Computed values

Formula, Symmetry, Case, Functional, Result
Al2NP, "R3m, No. 160", -, rev-vdW-DF2, lowest optical phonon frequency at Γ (imaginary shown as negative) 150.2 cm-1
Hf2InMo, "P4/mmm, No. 123", -, r²SCAN, lowest optical phonon frequency at Γ (imaginary shown as negative) 90.92 cm-1
BC3Zr3, "P4/mmm, No. 123", -, HISS, lowest optical phonon frequency at Γ (imaginary shown as negative) 147.9 cm-1
NScZr2, "Cmmm, No. 65", -, GGA-PBEsol, lowest optical phonon frequency at Γ (imaginary shown as negative) 153.3 cm-1; EPC constant λ 0.376; mean free path of electrons at room temperature 5.599 nm
PbSiSn2, "P-6m2, No. 187", -3% axial strain along [0001] at fixed cross-section, r²SCAN, lowest optical phonon frequency at Γ (imaginary shown as negative) 16.21 cm-1
C7Mo2Si2Ti3, "R3m, No. 160", "(0001) in-plane biaxial strain of -2.25%, no out-of-plane cell relaxation", r²SCAN, lowest optical phonon frequency at Γ (imaginary shown as negative) 20.17 cm-1
Co4Ge6Ta, "I-42m, No. 121", -, PET-OMat-S (machine-learned potential), lowest optical phonon frequency at Γ (imaginary shown as negative) 41.56 cm-1
La2Pb2S3OCl2, Pm, -, GGA-PBEsol, lowest optical phonon frequency at Γ (imaginary shown as negative) 29.20 cm-1; mean clamped-ion dielectric constant 5.191; n∞ (orientational average) 2.278
CsCu2F3, "Immm, No. 71", -, r²SCAN, lowest optical phonon frequency at Γ (imaginary shown as negative) -36.84 cm-1
AgAuCuIn, "I-4m2, No. 119", in the unit cell of PdAuAgIn, MACE-MPA-0 (machine-learned potential), lowest optical phonon frequency at Γ (imaginary shown as negative) 75.63 cm-1
mercury selenide, "Pnma, No. 62", -, rVV10, lowest optical phonon frequency at Γ (imaginary shown as negative) 14.85 cm-1
Mg3TiRh4, P4/mmm, -, MACE-MPA-0 (machine-learned potential), lowest optical phonon frequency at Γ (imaginary shown as negative) 118.5 cm-1
ordered Ga0.75Al0.25P0.75Sb0.25, "R3m, No. 160", in the unit cell of Ga3AlP3As, r²SCAN, lowest optical phonon frequency at Γ (imaginary shown as negative) 45.95 cm-1
Cu2P2PbSr, "P-3m1, No. 164", in the unit cell of SrPbCu2As2, HSE, lowest optical phonon frequency at Γ (imaginary shown as negative) 38.76 cm-1
ScAs3Te6, R3m, -, PET-OMAD-S+D3(BJ) (machine-learned potential), lowest optical phonon frequency at Γ (imaginary shown as negative) 30.52 cm-1
CsF6LiZn, "P312, No. 149", [11-20]–[1-100] shear strain: +3%, r²SCAN, lowest optical phonon frequency at Γ (imaginary shown as negative) 56.44 cm-1